DFT results

Calculations on TiAl3(112) [I4/mmm]/AlAs(110) [F-43m] with r2SCAN+rVV10 with HSE06 band edges (remark: this method failed a lab check: a barrier's change between two metals on one substrate) yield an electron barrier of 0.74 eV and a hole barrier of 1.24 eV.
Calculations on the AlSb(001)–Tl interface with r2SCAN with HSE06 band edges (remark: this method failed a lab check: a barrier's change between two contacts on one III–V crystal; this method failed a lab check: a barrier's change between two nitrides or other such compounds on Si or Ge) yield an electron barrier of 1.16 eV and a hole barrier of 0.41 eV.
Calculations on V3Si(100) [Pm-3n]/BaSnF6(01-12) [R-3] with r2SCAN+rVV10 with HSE06 band edges (remark: this method failed a lab check: a barrier's change between two metals on one substrate) yield an electron barrier of 0.811 eV and a hole barrier of 6.94 eV.
With r2SCAN with HSE06 band edges, we obtain for the InGaAs2(110)–VSi2 interface (remark: this method failed a lab check: a barrier's change between two contacts on one III–V crystal; this method failed a lab check: a barrier's change between two nitrides or other such compounds on Si or Ge) an electron barrier of 0.135 eV and a hole barrier of 0.384 eV.
With r2SCAN+rVV10 with HSE06 band edges, we obtain for TaN(100) [Fm-3m]/SrZnO2(101) [Pnma] (remark: this method failed a lab check: a barrier's change between two metals on one substrate) an electron barrier of 0.336 eV and a hole barrier of 3.52 eV.
Calculations on ZrH2(112) [I4/mmm]/GaF3(01-12) [R-3c] with r2SCAN+rVV10 with HSE06 band edges (remark: this method failed a lab check: a barrier's change between two metals on one substrate) yield an electron barrier of 1.89 eV and a hole barrier of 5.87 eV.
With r2SCAN+rVV10 with HSE06 band edges, we obtain for Fm-3m Rh(111) on R3m MoS2(0001) (remark: this method failed a lab check: a barrier's change between two metals on one substrate) an electron barrier of 0.64 eV and a hole barrier of 0.77 eV.
With r2SCAN with HSE06 band edges, we obtain for the GaSb(110)–NiSi interface (remark: this method failed a lab check: a barrier's change between two contacts on one III–V crystal; this method failed a lab check: a barrier's change between two nitrides or other such compounds on Si or Ge) an electron barrier of 0.292 eV and a hole barrier of 0.245 eV.
With r2SCAN with HSE06 band edges, we obtain for the InP(100)–Eu interface (remark: this method failed a lab check: a barrier's change between two contacts on one III–V crystal; this method failed a lab check: a barrier's change between two nitrides or other such compounds on Si or Ge) an electron barrier of -0.05 eV and a hole barrier of 1.39 eV.
With r2SCAN, we obtain for Y in place of Ti at the interface of C54-TiSi2(010) on Si(001) (1.35×10¹⁴ per cm²) (remark: an idealized interface; this method failed its lab check) an electron barrier of 0.23 eV and a hole barrier of 0.55 eV.
Calculations on Pm-3m LaPd3(111) on P-3m1 SrMg2As2(0001) with r2SCAN+rVV10 with HSE06 band edges (remark: this method failed a lab check: a barrier's change between two metals on one substrate) yield an electron barrier of 0.79 eV and a hole barrier of 1.06 eV.
Calculations on the Ge(100)–MoP interface with r2SCAN with HSE06 band edges (remark: this method failed its lab check) yield an electron barrier of 0.47 eV and a hole barrier of 0.18 eV.